compound & symmetry & functional & result \\
\hline
monoclinic WMgS4 & P2/c & GGA-PBEsol & unit cell volume (Z = 2) 239.7 Å³ \\
tetragonal Mn2ScYSi2 & P4mm & r²SCAN & unit cell volume (Z = 1) 108.4 Å³; volume per atom 18.06 Å³ \\
rhombohedral Be3Cu2Pt & R3m & r²SCAN & conventional cell volume (hexagonal axes) 182.9 Å³; number of atoms in the cell 18; volume per atom 10.16 Å³ \\
tetragonal Os2SmSi2 & I4/mmm & r²SCAN & unit cell volume (10 atoms) 170.6 Å³ \\